| crystal | symmetry | case | theory | remark | minimum anti-site pair energy [eV] |
|---|---|---|---|---|---|
| NaCl-type magnesium telluride | - | - | r²SCAN+rVV10 | another defect is cheaper | 7.44 |
| Cu$_2$CdSiSe$_3$S | Cm, monoclinic | - | r2SCAN meta-GGA | - | 0.38 |
| cadmium silicon phosphide chalcopyrite | - | - | r2SCAN meta-GGA | - | 2.14 |
| MnIrP | Pnma | elements: metals | r2SCAN meta-GGA | - | 1.18 |
| NdCuTe$_2$ | P2$_1$/c, monoclinic | elements: metals | r²SCAN+rVV10 | - | 2.35 |